Calculated properties

When Al<sub>2</sub>PSb [P-4m2] is calculated with PBE+D3, the unit cell volume (4 atoms) is 98.83 Å³ and the volume per atom is 24.71 Å³.

We ran HSEsol on NbMoW<sub>4</sub>CN<sub>5</sub> [Pm] and found that its unit cell volume is 120.0 Å³ and its number of formula units Z is 1.

When TaSTe [P-6m2] is calculated with optB88-vdW, the volume of the unit cell (6 atoms) is 141.9 Å³.

We ran CHGNet 0.3.0 (machine-learned potential) on InGaSb<sub>2</sub> [Pmn2<sub>1</sub>] and found that its volume of the unit cell is 265.9 Å³ and its number of formula units Z is 2.

We ran r2SCAN+rVV10 on In<sub>3</sub>I<sub>2</sub>Cl [Cmcm] and found that its unit cell volume (Z = 4) is 811.2 Å³.

We ran PBEsol on CaCu<sub>2</sub>Ge [P6<sub>3</sub>/mmc] and found that its unit cell volume (Z = 2) is 144.0 Å³ and its volume per atom is 18.00 Å³.

When NbTaAl<sub>2</sub> [Cmmm] is calculated with r2SCAN, the unit cell volume (8 atoms) is 132.9 Å³.

When Ga<sub>2</sub>SbAs [Pmn2<sub>1</sub>] is calculated with PET-OMat-S (machine-learned potential), the unit cell volume is 214.2 Å³ and the number of formula units Z is 2.